Al4Y3 in No. 71
functional: DFT (r2SCAN)
interband imaginary permittivity ε″ at 3 eV: 12
interband imaginary permittivity ε″ at 5 eV: 7.7